{"compound": "Pd5Bi", "space_group": "C2/m", "method": "r²SCAN", "Pd 4d partial density of states at the Fermi level per eV per Pd atom": 0.39, "Bi 6s partial density of states at the Fermi level per eV per Bi atom": 0.052, "Bi 6p partial density of states at the Fermi level per eV per Bi atom": 0.34}
{"compound": "LaMg2PtAu", "space_group": "I4mm", "method": "r²SCAN", "shear modulus of elasticity [GPa]": 22.8, "elastic modulus [GPa]": 62.5, "Poisson ratio": 0.37, "mass density [g/cm3]": 8.75, "inverse volume compressibility [GPa]": 80.3, "universal anisotropy": 0.16}
{"compound": "ScRuPdGa", "space_group": "F-43m", "method": "r²SCAN", "Sc 3d partial density of states at the Fermi level per eV per Sc atom": 0.18, "Ru 4d partial density of states at the Fermi level per eV per Ru atom": 0.26, "Pd 4d partial density of states at the Fermi level per eV per Pd atom": 0.13, "Ga 4s partial density of states at the Fermi level per eV per Ga atom": 0.004, "Ga 4p partial density of states at the Fermi level per eV per Ga atom": 0.15}
{"compound": "La2GaSe", "space_group": "R-3m", "method": "MACE-MPA-0 (machine-learned potential)", "remark": "without LO-TO splitting", "highest-frequency Γ mode without LO–TO splitting [cm-1]": 146}
{"compound": "Rb3OsSe4", "space_group": "I4/mmm", "method": "GGA-PBEsol", "magnetic moment per atom [μB/atom]": 0.12}
{"compound": "WCoB", "space_group": "Pnma", "system": "(100) surface, ending in B over Co", "method": "r²SCAN", "azimuthally averaged tensile surface stress [N/m]": 4.2}
{"compound": "Zr2CdC", "space_group": "P63/mmc", "method": "GGA-PBEsol", "ΔHf [eV/atom]": -0.60}
{"compound": "Hg4Te2SeS", "space_group": "I-42m", "system": "electron transport", "method": "r2SCAN+SOC", "remark": "The undoped crystal's own electrons and holes change the coefficient by 10 μV/K or more up to 10¹⁸ per cm³ at 300 K, up to 10¹⁹ at 600 K and up to 10¹⁹ at 900 K, and the second set's often at heavier doping and lower temperature too. Those values hang on the gap, and on giving electrons and holes the same relaxation time. r2SCAN usually makes a gap too narrow. HSE06 gives these bands no gap", "Seebeck coefficient α for a doping density of 1e+18/cm³ at 300 K [μV K⁻¹]": -69, "Seebeck coefficient α for a doping density of 1e+19/cm³ at 300 K [μV K⁻¹]": -94, "Seebeck coefficient α for a doping density of 1e+20/cm³ at 300 K [μV K⁻¹]": -27}